First-principles data

hybrid DFT (HSE06) gives Rb<sub>3</sub>TlLa<sub>2</sub>In<sub>2</sub>O<sub>8</sub> (#12) a unit cell volume (Z = 2) of 563.0 Å³ and a volume per atom of 17.59 Å³.
PBE+U predicts that Rb<sub>2</sub>Cr<sub>2</sub>Al<sub>2</sub>O<sub>7</sub> (#164) has a unit cell volume (Z = 1) of 273.1 Å³ and a volume per atom of 21.01 Å³.
DFT (r2SCAN) predicts that BaPdAs<sub>2</sub> (#63) has a unit cell volume (Z = 4) of 377.9 Å³.
DFT (r2SCAN) predicts that Hf<sub>5</sub>Zr<sub>5</sub>Sb<sub>6</sub> (#38) has a unit cell volume of 708.2 Å³ and a number of atoms in the cell of 32.
DFT (PBE) predicts that ScBiO3 (Pm-3m) has a unit cell volume (5 atoms) of 68.03 Å³.
DFT (PBEsol) predicts that CaNiGa<sub>6</sub> (#123) has a unit cell volume of 139.3 Å³, a number of atoms in the cell of 8 and a volume per atom of 17.41 Å³.
DFT (PBE) predicts that CsSrCl<sub>3</sub> (#62) has a unit cell volume of 731.2 Å³ and a number of formula units Z of 4.
hybrid DFT (HSE06) gives Cs4Pb3GeSb4 (Cm) a unit cell volume of 1004 Å³ and a number of atoms in the cell of 24.
revPBE+D3 predicts that LBO (LiB<sub>3</sub>O<sub>5</sub>) has a unit cell volume (Z = 4) of 323.3 Å³.
r2SCAN+rVV10 gives K<sub>2</sub>CrNpTe<sub>4</sub> (#10) a unit cell volume (Z = 1) of 265.5 Å³ and a volume per atom of 33.19 Å³.
DFT (r2SCAN) gives Sr3GdRhO6 (R-3c) a unit cell volume (hexagonal axes, Z = 6) of 947.8 Å³ and a volume per atom of 14.36 Å³.
WC gives Pt<sub>2</sub>Pd<sub>2</sub>GeSi<sub>3</sub> (#6) a unit cell volume of 122.1 Å³ and a number of atoms in the cell of 8.
DFT (r2SCAN) gives Mg2TaO4 (P3m1) a unit cell volume (Z = 6) of 476.7 Å³.
DFT (r2SCAN) gives MgPd<sub>3</sub>Ga<sub>2</sub> (#164) a unit cell volume of 177.5 Å³ and a number of formula units Z of 2.
r2SCAN+D4 predicts that LiRh<sub>2</sub>Bi<sub>6</sub> (#148) has a unit cell volume (hexagonal axes, Z = 6) of 1390 Å³.
DFT (r2SCAN) predicts that BaHfF6 (R-3m) has a unit cell volume (hexagonal axes) of 370.1 Å³, a number of atoms in the cell of 24 and a volume per atom of 15.42 Å³.
DFT (r2SCAN) gives Ba<sub>3</sub>FeWN<sub>5</sub> (#2) a unit cell volume of 813.6 Å³ and a number of formula units Z of 4.
DFT (r2SCAN) predicts that Li<sub>2</sub>HfTiIr<sub>2</sub>Sn<sub>2</sub> (#115) has a unit cell volume of 128.2 Å³ and a number of formula units Z of 1.
mBEEF predicts that TiPdSi (#189) has a unit cell volume of 130.7 Å³ and a number of atoms in the cell of 9.
r2SCAN+D3 predicts that Ir<sub>2</sub>TeI<sub>4</sub> (#8) has a unit cell volume of 866.9 Å³ and a number of atoms in the cell of 28.
PET-MAD-S 1.6 (machine-learned potential) predicts that CuSn<sub>4</sub> (#68) (remark: doubtful) has a unit cell volume of 498.6 Å³ and a number of atoms in the cell of 20.
DFT (PBEsol) gives Ca<sub>2</sub>SnGeS<sub>4</sub> (#10) a unit cell volume of 178.6 Å³, a number of atoms in the cell of 8 and a volume per atom of 22.33 Å³.
r2SCAN+U predicts that cubic NaWO<sub>3</sub> has a unit cell volume (Z = 1) of 58.65 Å³.
DFT (r2SCAN) gives lambda-NdBO<sub>3</sub> a unit cell volume (20 atoms) of 235.0 Å³.